Compound & Space group & Method & Result \\
\hline
1T''-VTe$_2$ & No. 12 & rev-vdW-DF2 & unit cell volume (18 atoms) 435.4 Å³ \\
BaSr$_3$Sc$_2$O$_6$ & No. 5 & SevenNet-l3i5 (machine-learned potential) & cell volume V 406.5 Å³; number of formula units Z 2 \\
Ba$_5$Nd$_8$Mn$_4$O$_{21}$ & No. 87 & r2SCAN+U & volume of the unit cell 1203 Å³; number of formula units Z 2 \\
ScAgSn$_2$ & No. 123 & DFT-PBEsol & volume of the conventional unit cell (Z = 1) 83.49 Å³; volume per atom 20.87 Å³ \\
In$_3$AlSbP$_3$ & No. 25 & DFT-PBE & cell volume 217.6 Å³; number of formula units Z 1; volume per atom 27.19 Å³ \\
LaMnO$_3$ & No. 167 & DFT-PBE & unit cell volume (hexagonal axes, Z = 6) 365.7 Å³ \\
Tl$_2$Se & No. 164 & r2SCAN+rVV10 & conventional cell volume 94.44 Å³; number of atoms in the cell 3; volume per atom 31.48 Å³ \\
InSbSeTe$_2$ & No. 160 & MACE-MPA-0+D3(BJ) (machine-learned potential) & unit-cell volume (hexagonal axes) 433.5 Å³; number of formula units Z 3; volume per atom 28.90 Å³ \\
MoPt & No. 187 & DFT-PBEsol & cell volume 29.98 Å³; number of atoms in the cell 2; volume per atom 14.99 Å³ \\
SmO & Fm-3m & SevenNet-l3i5 (machine-learned potential) & unit-cell volume (Z = 4) 122.4 Å³ \\
Pd$_5$CuHg$_3$ & No. 12 & DFT-r2SCAN & volume of the conventional unit cell 586.8 Å³; number of atoms in the cell 36; volume per atom 16.30 Å³ \\
Ag3In2GaTe6 & C2 & r2SCAN+D3(BJ)-ATM & unit cell volume (24 atoms) 778.1 Å³ \\
KCoTe$_2$ & No. 160 & DFT-HSE06 & conventional cell volume (hexagonal axes, Z = 3) 316.8 Å³ \\
Ti$_8$CoOs$_3$ & No. 123 & DFT-r2SCAN & unit cell volume 181.6 Å³; number of formula units Z 1 \\
Pt$_3$NiGe$_2$Si$_2$ & No. 6 & DFT-PBE & unit cell volume 122.7 Å³; number of atoms in the cell 8; volume per atom 15.34 Å³ \\
InSnSb & F-43m & DFT-r2SCAN & cell volume 387.3 Å³; number of formula units Z 4 \\